First-principles data

C2P4O4S4F4 (#13) / r2SCAN+rVV10 shifted to the HSE06 gap / RI (long-wavelength limit): 1.80 / optical permittivity ε_opt: 3.24 / index of refraction at 589 nm: 1.84 / long-wavelength birefringence: 0.109 / birefringence at 589 nm: 0.126 / Abbe number Vd: 27
CaHgBr2 (#166) / HSE06+BSE / Eb (lowest direct exciton): 0.807 eV / EX (lowest bright state): 3.314 eV / refractive index at 589 nm including excitonic effects: 2.268
ordered Sr0.5Ba0.5Br (#166) / PBEsol / heat of formation: -1.59 eV atom⁻¹
Hf2ZnGa (#123) / r²SCAN / avg. Bader charge (Hf): 0.97 e / avg. Bader charge (Zn): -0.82 e / avg. Bader charge (Ga): -1.12 e
La5Sn2Sb2 (Cmce) / r2SCAN+rVV10 / net spin moment with SOC: 0.83 μB per formula unit
Cr2Se3 (R-3c) / r2SCAN shifted to the HSE06 gap / RI (long-wavelength limit): 3.75 / optical permittivity ε_opt: 14.0 / index of refraction at 589 nm: 3.54 / long-wavelength birefringence: 0.055 / birefringence at 589 nm: 0.188 / direct absorption onset at α = 1 μm⁻¹: 0.92 eV
orthorhombic Sb2Se3, XPS Sb 3d signal, reference: antimony, in space group 166 / r²SCAN / electron binding energy with the valence band edge Ev taken as zero: 528.48 eV / core-level shift (CLS): 0.28 eV / initial-state term of the binding energy shift ΔEB: -0.27 eV / core-level shift due to final-state effects: 0.55 eV
LaTaS4 (#141) / r2SCAN+rVV10 / dNN(Ta–S): 2.26 angstrom / dNN(La–S): 2.95 angstrom
MnGa (#139) / r²SCAN / density of states at the Fermi level: 0.63 per eV per atom
ordered Sr0.5Ca0.5O2 (#123) / HSE06 / theoretical smallest direct band-gap energy Eg,dir: 4.77 eV
TaPtCu4 (F-43m) / EAM (force field) / minimum optical phonon frequency ω_min at the Γ point (imaginary modes negative): 59.09 cm⁻¹
Mo2O3(PO4)2 (#62) / r2SCAN shifted to the HSE06 gap / n (E ∥ a, λ = 589 nm): 2.10 / n (E ∥ b, λ = 589 nm): 2.16 / refractive index along the c axis at 589 nm: 2.17
Mo2Al3 (#139), on the lattice of Fe2Al3 / r2SCAN+rVV10 (remark: doubtful) / mean density of states in a window of roughly ±0.2 eV centred on EF: 0.798 states/eV per atom
Fe7Co4Ga(12-1) (#2) / r²SCAN / WF: 4.82 eV
melt-quenched amorphous Ga0.74In0.16Zn0.1O1.45 / r2SCAN+rVV10 (remark: a learned potential made the glass) / mass per unit volume: 5.659 g cm⁻³ / tensile modulus: 111.497 GPa / avg. CN of cations: 4.742 / average bond length d_avg: 1.954 angstrom / formation energy E_f: -1.934 eV atom⁻¹
ScSb3Te6 (#166), missing Te atom (v_Te), site 6c at 0 0 0.21, in the growth that favours it most / r2SCAN+rVV10 with HSE06 band edges (remark: further charges may be stable) / defect formation enthalpy with the Fermi energy at midgap: 1.17 eV
RuIr2Co (#119) / PET-OMat-S (machine-learned potential) / stiffness matrix element C44: 221.1 GPa / Poisson's ratio (Voigt–Reuss–Hill average): 0.233
Sn2SCl2 (#11) / r2SCAN+rVV10 / tin 5s occupation number per atom: 1.8 / mean energy of the filled tin 5s states measured from the valence band edge: -5.49 eV / tin 5p occupation number per atom: 1.6 / sulfur 3p occupation number per atom: 4.6 / mean energy of the filled sulfur 3p states measured from the valence band edge: -2.45 eV / chlorine 3p occupation number per atom: 5.4
Y12Co6Ga (#204) / r²SCAN / Curie transition temperature: 223 K / magnetic transition temperature (MFA): 395 K / Curie–Weiss θ: 395 K
alpha-Po / r2SCAN+rVV10 / Po 6p PDOS at EF (states/eV/Po atom): 0.53
BaCaMg6 (Amm2) / r²SCAN / Vzz(Ba): 0.46 ×10²¹ V/m² / barium electric field gradient (EFG) asymmetry parameter: 0.53 / magnitude of CQ(Ba): 2.60 MHz / highest-frequency Ba NQR line: 1.36 MHz / Vzz(Ca): -1.16 ×10²¹ V/m² / calcium electric field gradient (EFG) asymmetry parameter: 0.29
Ru2HfGa (#225), Mössbauer signal from 99Ru nuclei / r²SCAN / δ(Ru) relative to metallic Ru: -0.43 mm/s / e²qQ for Ru: 0.00 mm/s
Hf2Pd2AlSb (#122) / r²SCAN (remark: without LO-TO splitting) / highest Γ-point phonon frequency: 297 cm⁻¹
Ba2LaTaO6 (#12) / HSE06+BSE (remark: doubtful) / Eb (lowest direct exciton): 0.607 eV / refractive index at 589 nm including excitonic effects: 2.187
SrNi4O8 (#166) / r2SCAN+U / total magnetic moment per atom: 0.00 μ_B/atom
Mg2FeTaO6 (#146), at 300 K / r2SCAN+U / phonon frequency at which cumulative κ_lat reaches 50% of the total: 61 cm⁻¹ / phonon frequency at which cumulative κ_lat reaches 90% of the total: 125 cm⁻¹
SrMoO3 (#123) / r2SCAN+U / Δa/a0 in percent at a ΔV/V0 of 1%: 0.37 / axial strain εc (%) at a volume strain of 1%: 0.27
Cd4Se3S (Pmn21), (120) surface / r²SCAN / surface formation energy: 0.35 J/m2
K2InBr5 (#5) / r²SCAN / minimum optical phonon frequency ω_min at the Γ point (imaginary modes negative): 29.13 cm⁻¹ / one-third of the trace of the high-frequency dielectric tensor: 2.606 / long-wavelength refractive index n∞ averaged over polarisation directions: 1.614
Sc3CO2 (#71) / anisotropic Eliashberg theory in r2SCAN / anisotropic Migdal–Eliashberg critical temperature Tc calculated with r²SCAN: 0.0 K
CaMg3Bi3 (#161) / r2SCAN, with independent particles / Im(ñ) of the film at 248 nm: 2.51 / n (film, λ = 248 nm): 1.33
TaWNb (#38) / SevenNet-0 (machine-learned potential) / heat of formation: -0.14 eV atom⁻¹